[the study of doping limits (r²SCAN+rVV10, against HSE06's band edges)] Sr₃SnI₂ [C2/m]: p-type doping limit above the VBM = -0.18 eV, n-type doping limit below the CBM = -0.45 eV
[the study of doping limits (r²SCAN+rVV10, against HSE06's band edges)] CaMg₄Te₅ [R-3m]: p-type doping limit above the VBM = -0.09 eV, n-type doping limit below the CBM = -0.57 eV
[the study of doping limits (r²SCAN, against HSE06's band edges)] Li2W2O7 [P-1]: p-type doping limit above the VBM = 2.16 eV
[the study of doping limits (r²SCAN+rVV10, against HSE06's band edges)] Sr₄SiP₄ [P-43n]: p-type doping limit above the VBM = 0.05 eV, n-type doping limit below the CBM = 0.02 eV, higher of the two doping limits, each measured into the gap from its band edge = 0.05 eV
[the study of doping limits (r²SCAN+rVV10, against HSE06's band edges)] Mg4SbTe2I [I-42m]: p-type doping limit above the VBM = 1.06 eV, n-type doping limit below the CBM = 0.92 eV, lower of the n-type and p-type doping limits = 0.92 eV